First-principles data

Formula, Case, Method, "Mean width of the phonons, as a share of their frequency, in r2SCAN+U at 300 K [%]"
pyrochlore Gd2Ti2O7, temperature: 300, Boltzmann equation in r²SCAN+U, 11.4